Computed values

DFT (r2SCAN) predicts that tantalum diboride (R-3m) (remark: without LO-TO splitting) has a highest-frequency Γ mode without LO–TO splitting of 724 1/cm.
DFT (r2SCAN) predicts that ordered TiGe0.25Si1.75 (P-1) (remark: without LO-TO splitting) has a highest-frequency Γ mode without LO–TO splitting of 454 1/cm.
PET-OMAD-S+D3(BJ) (machine-learned potential) gives KCdCl2Br (P4/mmm) (remark: without LO-TO splitting) a highest-frequency Γ mode without LO–TO splitting of 276 1/cm.
MACE-MPA-0 (machine-learned potential) predicts that Ba2 Bi1 O6 Os1 (R-3) (remark: not the ground state; without LO-TO splitting) has a highest-frequency Γ mode without LO–TO splitting of 664 1/cm.
DFT (PBEsol) gives ordered Na0.5Li1.5Te (P-4m2) (remark: without LO-TO splitting) a highest-frequency Γ mode without LO–TO splitting of 355 1/cm.
DFT (PBEsol) gives Ce1 Ga6 Ir2 La1 (Amm2) (remark: without LO-TO splitting) a highest-frequency Γ mode without LO–TO splitting of 258 1/cm.
DFT (PBEsol) predicts that Ga1 In1 Na2 S4 (I-42m) (remark: without LO-TO splitting) has a highest-frequency Γ mode without LO–TO splitting of 354 1/cm.
EAM (force field) predicts that NiAuCu2 (R3m) (remark: without LO-TO splitting) has a highest-frequency Γ mode without LO–TO splitting of 249 1/cm.
DFT (r2SCAN) gives Al1 As1 Bi1 In1 (Pmm2) (remark: without LO-TO splitting) a highest-frequency Γ mode without LO–TO splitting of 313 1/cm.
DFT (PBEsol) predicts that B2 Ba1 Cd1 O5 (C2) (on the lattice of BaMgB2O5) (remark: without LO-TO splitting) has a highest-frequency Γ mode without LO–TO splitting of 1324 1/cm.
r2SCAN+rVV10 gives Cs2RbAs (P63/mmc) (remark: without LO-TO splitting) a highest-frequency Γ mode without LO–TO splitting of 104 1/cm.
DFT (PBEsol) predicts that Al1 As3 Ga3 Sb1 (Amm2) (remark: without LO-TO splitting) has a highest-frequency Γ mode without LO–TO splitting of 335 1/cm.
DFT (PBEsol) gives Ge1 Mg1 Rb2 Te4 (I-42m) (+1.6% biaxial strain in the (100) plane) (remark: without LO-TO splitting) a highest-frequency Γ mode without LO–TO splitting of 254 1/cm.
DFT (r2SCAN) gives Cu2In4BiSbTe4 (C222) (remark: without LO-TO splitting) a highest-frequency Γ mode without LO–TO splitting of 177 1/cm.
SevenNet-0 (machine-learned potential) gives Ca2 O6 Ru1 Y1 (C2/m) (remark: not the ground state; without LO-TO splitting) a highest-frequency Γ mode without LO–TO splitting of 697 1/cm.
DFT (PBEsol) gives SrGeNb2O8 (C2/m) (-3% biaxial strain in the (001) plane, other dimensions held) (remark: without LO-TO splitting) a highest-frequency Γ mode without LO–TO splitting of 898 1/cm.